DFT results

Q: What does PET-OMat-S (machine-learned potential) give for the (0 0 1) surface plane of NbCrTe₅ (P2₁/m, No. 11) (20.1 Å film)?
A: The E_surf is 0.28 J m⁻².

Q: What does r2SCAN+rVV10 give for the (0 1 0) surface plane of CsLi₂BS₃ (Pnma, No. 62)?
A: The E_surf is 0.36 J m⁻².

Task: estimate the r2SCAN+rVV10 result for the (0 0 1) surface plane of Zn₂Sn₂As₃P (C2, No. 5).
Answer: E_surf 0.81 J m⁻²

Q: What does r2SCAN+rVV10 give for the (01-14) surface of InAl2BiSb2 (P3m1)?
A: The E_surf is 0.59 J m⁻².

Task: estimate the r2SCAN meta-GGA result for the (2 1 0) surface plane of SnB₄S₇ (Pmn2₁, No. 31) (top layer S, then BS and S).
Answer: E_surf 0.35 J m⁻²

Q: What does r2SCAN+rVV10 give for the (1 0 0) surface plane of WTeSe (C2/m, No. 12)?
A: The E_surf is 0.17 J m⁻².

Q: What does GGA-PBEsol give for the (3 1 1) surface plane of ZrCu₄Ag (F4̄3m, No. 216)?
A: The E_surf is 1.93 J m⁻².

Task: estimate the r2SCAN meta-GGA result for the (100) surface of TiHg (P4/mmm).
Answer: E_surf 1.49 J m⁻²

Task: estimate the r2SCAN meta-GGA result for the (11-20) surface of MgCd2Sn2Se5 (R3m) (6.1 Å film) (remark: doubtful: it includes the strain energy of another functional's geometry).
Answer: E_surf 0.52 J m⁻²

Q: What does r2SCAN meta-GGA give for the (0 1 0) surface plane of Sc₃Ni₂Zn₃ (Cmcm, No. 63) (no spin)?
A: The E_surf is 1.17 J m⁻².

Q: What does r2SCAN meta-GGA give for the (2 1 0) surface plane of cubic SrVO₃ (Pm3̄m, No. 221)?
A: The E_surf is 1.21 J m⁻².

Q: What does r2SCAN meta-GGA give for the (331) surface of Hf2MnIr (Fm-3m) (no spin)?
A: The E_surf is 2.78 J m⁻².